Calculations on BaLu2O4 [Cmcm] with HSE06 yield a unit-cell volume (Z = 4) of 422.2 Å³.